{"compound": "Pb4SSe2Te", "space_group": "P4/mmm, No. 123", "method": "PET-MAD-S 1.6 (machine-learned potential)", "volume of the conventional unit cell [Å³]": 242.8, "number of formula units Z": 1}
{"compound": "LuScTiCo3", "space_group": "C2/m, No. 12", "method": "MACE-MPA-0 (machine-learned potential)", "cell volume V (24 atoms) [Å³]": 365.1, "volume per atom [Å³]": 15.21}
{"compound": "La2PtPdBi2", "space_group": "R3m, No. 160", "method": "PBE", "volume of the conventional unit cell (hexagonal axes, 18 atoms) [Å³]": 512.9, "volume per atom [Å³]": 28.49}
{"compound": "Pb3SrO4", "space_group": "Cmmm, No. 65", "method": "MACE-MPA-0 (machine-learned potential)", "unit cell volume (16 atoms) [Å³]": 292.0}
{"compound": "Ru3RhSn8", "space_group": "P422", "method": "TM", "conventional cell volume (Z = 1) [Å³]": 230.9}
{"compound": "MgZnGe2O6", "space_group": "R3", "method": "rigid-ion Morse (force field)", "unit cell volume (hexagonal axes) [Å³]": 294.8, "number of formula units Z": 3}
{"compound": "cubic rubidium niobate", "method": "SevenNet-l3i5 (machine-learned potential)", "unit cell volume (Z = 1) [Å³]": 68.80}
{"compound": "barium hexafluorostannate (BaSnF6)", "space_group": "R-3m, No. 166", "method": "SevenNet-l3i5 (machine-learned potential)", "volume of the unit cell (hexagonal axes) [Å³]": 382.7, "number of atoms in the cell": 24}